Gd3In5O12 (Ia-3d); r2SCAN; net moment: 1.05 μB per atom